Calculated properties

formula  space group  method  result
KFe2F7  #139  r2SCAN+U  cell volume V 241.2 Å³; number of atoms in the cell 20
LuOF  #216  HSE  unit cell volume (Z = 4) 148.9 Å³
cubic perovskite PbZrO3  -  LDA  unit cell volume 69.35 Å³; number of atoms in the cell 5
MnFe6Ni  P-6m2  r²SCAN  volume of the conventional unit cell 96.56 Å³; number of formula units Z 1